DFT results

amorphous 64.8HfO2·11.7La2O3·23.5SiO2 by r2SCAN+rVV10 (remark: a learned potential made the glass) -> Cahill-Pohl minimum thermal conductivity at 300 K 0.89 W/(m K), Cahill-Pohl minimum thermal conductivity at high temperature 0.98 W/(m K), longitudinal speed of sound 4.74 km/s, transverse speed of sound 2.52 km/s
monoclinic BCoH2NaO9P2 (P21/c) by HSE06 -> calculated band gap 4.94 eV
orthorhombic Cs2O9P2U (Pmmn), vacancy on the Cs sublattice (V_Cs), Wyck. 4f, x/a = 0.57, y/b = 0.25, z/c = 0.49 by HSE06 (remark: further charges may be stable) -> transition level above valence band (0/-1) 0.67 eV, transition level below conduction band (0/-1) 3.68 eV
vacancy-ordered double perovskite cesium hexaiodohafnate by r2SCAN+rVV10 -> highest phonon frequency 174 cm-1, highest longitudinal phonon frequency at gamma 172 cm-1, mean phonon frequency 71 cm-1, Debye temperature of the mean phonon frequency 136 K, widest phonon gap 25 cm-1, zero point energy 13.2 meV/atom
monoclinic C13H13NOS (Pc) by r2SCAN+rVV10 -> electron effective mass 1.90 m_e
hexagonal LaPtSb (P63/mmc) by r2SCAN+rVV10 -> absorption of a small sphere in water (400 to 700 nm) 14 μm²/μm³, absorption of a small sphere in water (700 to 1350 nm) 3.7 μm²/μm³
monoclinic GaNi2Sc2 (C2/c) by r²SCAN -> mean Bader charge (Sc) 1.51 e, mean Bader charge (Ni) -1.16 e, mean Bader charge (Ga) -0.69 e
hexagonal ytterbium diboride(10-11) surface (P6/mmm), outermost layer B, subsurface Yb by r²SCAN -> tensile surface stress averaged over directions 1.9 N/m